| Compound | Symmetry | Method | Magnetic anisotropy energy [meV per magnetic atom] |
|---|---|---|---|
| Mg₂Sc₃VS₈ (magnesium scandium vanadium sulfide) | R-3m | r2SCAN + SOC | 0.0051 |